Simulation summary

Q: What does PET-MAD-S 1.6 (machine-learned potential) give for RhRuZrMg in P-43m?
A: The V/N is 16.1 Å³ per atom.

Q: What does r²SCAN give for SnGaPd in F-43m (lattice parameters set to PdAlSn values)?
A: The lowest q = 0 optical phonon frequency ν_opt (minus sign if imaginary) is 135.9 cm-1.

Q: What does dielectric-dependent PBE0 give for amorphous Al0.5Si0.5O1.5N0.17 deposited on 4H-SiC (remark: a learned potential made the glass)?
A: The computed Eg (insulator) is 7.489 eV.

Q: What does r²SCAN give for InIr2Ca2 in C2/c?
A: The iridium 5d occupation number per atom is 8.4, the band center ε_5d − EF of occupied Ir states is -2.07 eV, the indium 5s occupation number per atom is 1.4, the band center ε_5s − EF of occupied In states is -5.73 eV, the indium 5p occupation number per atom is 2.4 and the band center ε_5p − EF of occupied In states is -2.55 eV.

Task: estimate the r²SCAN result for Ta2FeCoRh2Zn2 in P-4m2.
Answer: ρ 12.2 g/cm^3

Q: What does PET-OMAD-S (machine-learned potential) give for VZr2B4 in Immm?
A: The lowest q = 0 optical phonon frequency ν_opt (minus sign if imaginary) is 180.4 cm-1.

Task: estimate the r²SCAN result for Al2GaTe3 in C2/m.
Answer: ρ 4.28 g/cm^3, energy relative to the most stable decomposition products -2 meV atom⁻¹ and crystal binding energy relative to isolated atoms 3.28 eV atom⁻¹

Q: What does HSE give for ZnCa2SrF8 in P2/m?
A: The high-frequency dielectric constant is 2.19, the index of refraction (n) is 1.48, the linear birefringence is 0.013, the sub-bandgap reflectance is 0.038 and the electronic polarizability is 10.9 Å³ per formula unit.